Calculated properties

formula	space group	theory	result
BBrN2Sr2	R-3m	r2SCAN	unit cell volume (hexagonal axes, 18 atoms) 391.0 Å³
wurtzite CdTe	P63mc	PET-OMat-S (machine-learned potential)	unit cell volume (4 atoms) 145.5 Å³
AlRh	R-3m	r2SCAN	unit cell volume (hexagonal axes) 83.35 Å³; number of formula units Z 3
AlGaLa2O6	R-3	MACE-MPA-0 (machine-learned potential)	unit cell volume (hexagonal axes, 30 atoms) 349.3 Å³